Simulation summary

According to r2SCAN shifted to the HSE06 gap, ordered Ba2Ge0.5Si0.5 [R-3m] has a calculated absorption threshold measured from the band-gap energy of 0.01 eV, a direct absorption edge (α = 10 μm⁻¹) of 0.70 eV, a linear absorption coefficient (direct transitions, 589 nm) of 42 per μm and a η_max of an ideal 0.5 μm thick solar cell (direct transitions only) of 8.2 %.